Within DFT-r2SCAN, ZnTlNaS2 (C2/m, #12) is found to have a mean distance from the Zn site to its 4 nearest neighbours of 2.385 Å.